First-principles data

[rVV10] rock-salt NaBr in Fm-3m: long-wavelength transverse optical (TO) phonon frequency = 141 cm^-1 [experiment: zone-centre TO phonon = 134 cm⁻¹ (infrared reflectivity oscillator fit)]
[DFT (r2SCAN)] tetragonal ScHf2Ge2 in P4/mbm, #127: average Bader volume of Sc = 12.0 Å^3, average Bader volume of Hf = 17.8 Å^3, average Bader volume of Ge = 23.8 Å^3
[DFT-PBEsol] monoclinic Li2HgGeS2Te2 in C2, #5 (remark: doubtful): hole conductivity effective mass (directional harmonic mean) = 0.424 m0
[hybrid DFT (HSE06)] alpha-germanium selenide in Pnma, #62, Ge(3d5/2) photoemission peak: electron binding energy with the valence band edge E_v taken as zero = 29.25 eV
[DFT (r2SCAN)] Ba3GaWN5 in P21, no spin: theoretical VBM–CBM gap = 2.62 eV
[DFT (r2SCAN)] monoclinic Al4GeO8 in C2/m, #12, -2% [100] uniaxial strain: lowest q = 0 optical phonon frequency ν_opt (minus sign if imaginary) = 174.7 cm^-1, mean clamped-ion dielectric constant = 3.037, directionally averaged long-wavelength refractive index = 1.743
[MACE-MPA-0 (machine-learned potential)] tetragonal Pt2CoAl in P4/mmm, #123: formation energy from the elements = -0.58 eV atom⁻¹
[GFN1-xTB (tight binding)] monoclinic GeSi7 in Cm, #8, -1.6% isotropic strain within the (001) plane: lowest q = 0 optical phonon frequency ν_opt (minus sign if imaginary) = 77.03 cm^-1
[r2SCAN+rVV10] hydrophilite (calcium chloride): average Bader volume of Ca = 13.2 Å^3, average Bader volume of Cl = 34.2 Å^3
[r2SCAN+rVV10, for its lowest face] hexagonal Y3In in P6_3/mmc, #194: γ_s = 1.13 J m-2, Φ = 3.39 eV
[MACE-MPA-0 (machine-learned potential)] tetragonal FePt3 in P4/mmm, #123, niobium-on-iron substitution, on 1 of 8 sublattice sites: substitutional energy = -1.95 eV
[hybrid DFT (HSE06)] monoclinic Dy2OS2 in P2_1/c, #14, nitrogen-on-oxygen substitution (remark: further charges may be stable; 4f levels left out): trap level E_t − E_v (+3/+1) = 0.30 eV, trap depth E_c − E_t (+3/+1) = 3.24 eV, trap level E_t − E_v (+1/−1) = 0.92 eV, trap depth E_c − E_t (+1/−1) = 2.62 eV
[DFT-PBEsol] monoclinic Fe2Pt5Ni3 in C2/m, #12, +1% [010] uniaxial strain: unit-cell parameter a = 8.389 Å, unit-cell parameter b = 3.705 Å, c = 8.457 Å, volumetric mass density = 15.96 g/cc, average nearest-neighbour interatomic distance = 2.603 Å, shortest Ni–X distance (X in the first shell) = 2.596 Å
[DFT (r2SCAN)] Ti4C3N in R-3m: phonon energy at 50% accumulation of the 77 K electrical resistivity = 26 meV
[DFT (r2SCAN)] tetragonal Ca2Rh3AlSi4 in P-4m2, #115: rhodium 4d occupation number per atom = 8.5, occupied Rh 4d band centre relative to E_F = -3.09 eV, aluminum 3p occupation number per atom = 2.3, occupied Al 3p band centre relative to E_F = -4.31 eV, silicon 3p occupation number per atom = 3.0, occupied Si 3p band centre relative to E_F = -3.54 eV
[r2SCAN+rVV10] monoclinic CsLuCuTe3 in P2_1/m, #11: free-carrier plasma frequency = 2.07 eV, Fermi velocity v_F (rms) = 3.66 ×10⁵ m/s, ρ·λ = 47.3 ×10⁻¹⁶ Ω m², minimum plasma energy ħω_p = 0.16 eV, ħω_p (max) = 2.78 eV, resistivity–mean free path product along the best axis = 27.0 ×10⁻¹⁶ Ω m²